{"compound": "GeAsP", "space_group": "P21", "method": "r2SCAN and r2SCAN+rVV10", "remark": "signs depend on the cell's orientation", "electronic contribution to the Pockels coefficient r52 [pm/V]": 1.27, "electronic contribution to the Pockels coefficient r41 [pm/V]": 1.27, "electronic contribution to the Pockels coefficient r63 [pm/V]": 1.11, "electronic contribution to the Pockels coefficient r32 [pm/V]": -0.35, "electronic contribution to the Pockels coefficient r12 [pm/V]": -0.51, "electronic contribution to the Pockels coefficient r61 [pm/V]": -0.52}
{"compound": "HfSnSi2O7", "space_group": "C2", "method": "r2SCAN", "remark": "signs depend on the cell's orientation", "electronic contribution to the Pockels coefficient r41 [pm/V]": 0.31, "electronic contribution to the Pockels coefficient r61 [pm/V]": 0.10, "electronic contribution to the Pockels coefficient r22 [pm/V]": -1.05, "electronic contribution to the Pockels coefficient r43 [pm/V]": -0.30, "electronic contribution to the Pockels coefficient r32 [pm/V]": -0.33, "electronic contribution to the Pockels coefficient r12 [pm/V]": 0.09}
{"compound": "BaSbAsO6", "space_group": "P312", "method": "r2SCAN", "remark": "signs depend on the cell's orientation", "electronic contribution to the Pockels coefficient r22 [pm/V]": -0.40, "electronic contribution to the Pockels coefficient r41 [pm/V]": 0.00}
{"compound": "Ta9NbO25", "space_group": "I-4", "method": "r2SCAN", "remark": "signs depend on the cell's orientation", "electronic contribution to the Pockels coefficient r41 [pm/V]": 0.23, "electronic contribution to the Pockels coefficient r63 [pm/V]": 0.22, "electronic contribution to the Pockels coefficient r13 [pm/V]": 0.02, "electronic contribution to the Pockels coefficient r51 [pm/V]": 0.02}
{"compound": "MgZnTe2", "space_group": "Pmc21", "method": "r2SCAN and r2SCAN+rVV10", "remark": "signs depend on the cell's orientation", "electronic contribution to the Pockels coefficient r33 [pm/V]": -2.78, "electronic contribution to the Pockels coefficient r23 [pm/V]": 1.24, "electronic contribution to the Pockels coefficient r42 [pm/V]": 1.20, "electronic contribution to the Pockels coefficient r13 [pm/V]": 1.07, "electronic contribution to the Pockels coefficient r51 [pm/V]": 1.06}
{"compound": "ZrSe2", "space_group": "P63mc", "method": "r2SCAN and r2SCAN+rVV10", "remark": "signs depend on the cell's orientation", "electronic contribution to the Pockels coefficient r33 [pm/V]": 3.57, "electronic contribution to the Pockels coefficient r51 [pm/V]": -0.15, "electronic contribution to the Pockels coefficient r13 [pm/V]": -0.07}
{"compound": "ZnBeO2", "space_group": "I-42d", "method": "r2SCAN", "remark": "signs depend on the cell's orientation", "electronic contribution to the Pockels coefficient r63 [pm/V]": 0.34, "electronic contribution to the Pockels coefficient r41 [pm/V]": 0.35}
{"compound": "ZnIn2TeS3", "space_group": "P1", "method": "r2SCAN and r2SCAN+rVV10", "remark": "signs depend on the cell's orientation", "electronic contribution to the Pockels coefficient r63 [pm/V]": -3.14, "electronic contribution to the Pockels coefficient r52 [pm/V]": -3.14, "electronic contribution to the Pockels coefficient r41 [pm/V]": -3.11, "electronic contribution to the Pockels coefficient r22 [pm/V]": -0.85, "electronic contribution to the Pockels coefficient r11 [pm/V]": -0.96, "electronic contribution to the Pockels coefficient r43 [pm/V]": -0.73}
{"compound": "β-B2O3", "method": "r2SCAN", "remark": "signs depend on the cell's orientation", "electronic contribution to the Pockels coefficient r13 [pm/V]": 0.34, "electronic contribution to the Pockels coefficient r33 [pm/V]": -0.47, "electronic contribution to the Pockels coefficient r51 [pm/V]": 0.34, "electronic contribution to the Pockels coefficient r23 [pm/V]": 0.30, "electronic contribution to the Pockels coefficient r42 [pm/V]": 0.29}
{"compound": "Ca4O(PO4)2", "space_group": "P21", "method": "r2SCAN", "remark": "signs depend on the cell's orientation", "electronic contribution to the Pockels coefficient r41 [pm/V]": 0.04, "electronic contribution to the Pockels coefficient r22 [pm/V]": -0.02, "electronic contribution to the Pockels coefficient r43 [pm/V]": 0.01, "electronic contribution to the Pockels coefficient r61 [pm/V]": 0.04, "electronic contribution to the Pockels coefficient r12 [pm/V]": 0.04, "electronic contribution to the Pockels coefficient r63 [pm/V]": 0.04}
{"compound": "Cs2TeO3", "space_group": "P321", "method": "r2SCAN and r2SCAN+rVV10", "remark": "signs depend on the cell's orientation", "electronic contribution to the Pockels coefficient r11 [pm/V]": -0.76, "electronic contribution to the Pockels coefficient r41 [pm/V]": 0.00}
{"compound": "La3CuSnS7", "space_group": "P63", "method": "r2SCAN", "remark": "signs depend on the cell's orientation", "electronic contribution to the Pockels coefficient r33 [pm/V]": -0.27, "electronic contribution to the Pockels coefficient r13 [pm/V]": 0.54, "electronic contribution to the Pockels coefficient r51 [pm/V]": 0.56, "electronic contribution to the Pockels coefficient r41 [pm/V]": 0.00}
{"compound": "Y(HCO2)3", "space_group": "R3m", "method": "r2SCAN", "remark": "signs depend on the cell's orientation", "electronic contribution to the Pockels coefficient r22 [pm/V]": -0.95, "electronic contribution to the Pockels coefficient r51 [pm/V]": 0.08, "electronic contribution to the Pockels coefficient r33 [pm/V]": 0.27, "electronic contribution to the Pockels coefficient r13 [pm/V]": 0.07}
{"compound": "LaYO2Te", "space_group": "I4mm", "method": "r2SCAN", "remark": "signs depend on the cell's orientation", "electronic contribution to the Pockels coefficient r33 [pm/V]": 0.37, "electronic contribution to the Pockels coefficient r51 [pm/V]": -0.22, "electronic contribution to the Pockels coefficient r13 [pm/V]": -0.18}
{"compound": "SnSe2", "space_group": "I-42d", "method": "r2SCAN and r2SCAN+rVV10", "remark": "signs depend on the cell's orientation", "electronic contribution to the Pockels coefficient r41 [pm/V]": -5.74, "electronic contribution to the Pockels coefficient r63 [pm/V]": -6.36}
{"compound": "La5GaSe8", "space_group": "I-4", "method": "r2SCAN and r2SCAN+rVV10", "remark": "signs depend on the cell's orientation", "electronic contribution to the Pockels coefficient r63 [pm/V]": -0.50, "electronic contribution to the Pockels coefficient r13 [pm/V]": -0.11, "electronic contribution to the Pockels coefficient r41 [pm/V]": -0.52, "electronic contribution to the Pockels coefficient r51 [pm/V]": -0.11}
{"compound": "Sr2CaWN4", "space_group": "Pmn21", "method": "r2SCAN", "remark": "signs depend on the cell's orientation", "electronic contribution to the Pockels coefficient r33 [pm/V]": 1.39, "electronic contribution to the Pockels coefficient r13 [pm/V]": -0.90, "electronic contribution to the Pockels coefficient r23 [pm/V]": -0.89, "electronic contribution to the Pockels coefficient r51 [pm/V]": -0.90, "electronic contribution to the Pockels coefficient r42 [pm/V]": -0.86}
{"compound": "Mg4CdS5", "space_group": "P3m1", "method": "r2SCAN", "remark": "signs depend on the cell's orientation", "electronic contribution to the Pockels coefficient r33 [pm/V]": 0.24, "electronic contribution to the Pockels coefficient r22 [pm/V]": 0.35, "electronic contribution to the Pockels coefficient r13 [pm/V]": -0.32, "electronic contribution to the Pockels coefficient r51 [pm/V]": -0.31}
{"compound": "HgBeTe2", "space_group": "Cm", "method": "r2SCAN and r2SCAN+rVV10", "remark": "signs depend on the cell's orientation", "electronic contribution to the Pockels coefficient r42 [pm/V]": 3.32, "electronic contribution to the Pockels coefficient r11 [pm/V]": -4.46, "electronic contribution to the Pockels coefficient r31 [pm/V]": 2.54, "electronic contribution to the Pockels coefficient r62 [pm/V]": 2.37, "electronic contribution to the Pockels coefficient r23 [pm/V]": 3.52, "electronic contribution to the Pockels coefficient r21 [pm/V]": 2.23}
{"compound": "WSe2", "space_group": "P-6m2", "method": "r2SCAN and r2SCAN+rVV10", "remark": "signs depend on the cell's orientation", "electronic contribution to the Pockels coefficient r22 [pm/V]": -0.19}
{"compound": "Nd3CuSiS7", "space_group": "P63", "method": "r2SCAN", "remark": "signs depend on the cell's orientation", "electronic contribution to the Pockels coefficient r33 [pm/V]": -0.19, "electronic contribution to the Pockels coefficient r13 [pm/V]": -0.02, "electronic contribution to the Pockels coefficient r51 [pm/V]": -0.02, "electronic contribution to the Pockels coefficient r41 [pm/V]": 0.00}
{"compound": "CdS", "space_group": "P63mc", "method": "r2SCAN and r2SCAN+rVV10", "remark": "signs depend on the cell's orientation", "electronic contribution to the Pockels coefficient r33 [pm/V]": -1.95, "electronic contribution to the Pockels coefficient r13 [pm/V]": 1.04, "electronic contribution to the Pockels coefficient r51 [pm/V]": 1.04}
{"compound": "BaSrMgBi2", "space_group": "Cmc21", "method": "r2SCAN and r2SCAN+rVV10", "remark": "signs depend on the cell's orientation", "electronic contribution to the Pockels coefficient r23 [pm/V]": -0.81, "electronic contribution to the Pockels coefficient r33 [pm/V]": 0.64, "electronic contribution to the Pockels coefficient r42 [pm/V]": -0.82, "electronic contribution to the Pockels coefficient r13 [pm/V]": 0.17, "electronic contribution to the Pockels coefficient r51 [pm/V]": 0.17}